Simulation summary

Ni2MoO6 (P-31m, no. 162) was studied in r2SCAN+U, where its volume of the conventional unit cell (Z = 2) equals 175.0 Å³.

CaLa5Au6 (Immm) was studied in r2SCAN, where its conventional cell volume equals 633.4 Å³ and its number of atoms in the cell equals 24.

Within SevenNet-0 (machine-learned potential), Ga3AlAs4 (P3m1, no. 156) is found to have a conventional cell volume of 190.0 Å³ and a number of formula units Z of 1.

Within r2SCAN, ZrGeO4 (Cmmm) is found to have a conventional cell volume (Z = 2) of 133.4 Å³.